{"compound": "oxammite (C2H10N2O5)", "method": "HSE06+BSE", "lowest direct exciton binding energy [eV]": 2.984}
{"compound": "BaMg2O3", "space_group": "#71", "system": "at 4 GPa", "method": "HSE06+BSE", "lowest direct exciton binding energy [eV]": 0.564, "refractive index at 589 nm including excitonic effects": 2.013}
{"compound": "C3H6N8", "space_group": "#2", "system": "+2% (001) biaxial strain, out-of-plane dimension fixed", "method": "HSE06+BSE", "lowest direct exciton binding energy [eV]": 1.234, "photon energy of the first optically allowed exciton resonance [eV]": 4.154, "refractive index at 589 nm including excitonic effects": 1.895}
{"compound": "1:2 ordered perovskite Ba3MgTa2O9", "system": "at 6 GPa", "method": "HSE06+BSE", "remark": "doubtful: the reference from which the result counts may be unsound", "lowest direct exciton binding energy [eV]": 0.594}
{"compound": "hexagonal La2O3", "system": "+3.6% [11-20]/[1-100] shear strain", "expt.": "unstrained La2O3 (P-3m1): refractive index = 2", "method": "HSE06+BSE", "remark": "doubtful", "lowest direct exciton binding energy [eV]": 0.485, "refractive index at 589 nm including excitonic effects": 2.201}
{"compound": "MgHe2TiF6", "space_group": "#225", "method": "HSE06+BSE", "lowest direct exciton binding energy [eV]": 3.503, "photon energy of the first optically allowed exciton resonance [eV]": 4.730, "refractive index at 589 nm including excitonic effects": 1.575}
{"compound": "ordered Hf0.5Zr0.5O2", "space_group": "#65", "system": "biaxial ε_∥ = +1%, (100) plane", "method": "HSE06+BSE", "lowest direct exciton binding energy [eV]": 0.436, "refractive index at 589 nm including excitonic effects": 2.216}
{"compound": "Li3BiO4", "space_group": "I-43m", "system": "on the lattice of Li3NbO4", "method": "G0W0+BSE", "lowest direct exciton binding energy [eV]": 0.767, "refractive index at 589 nm including excitonic effects": 2.068}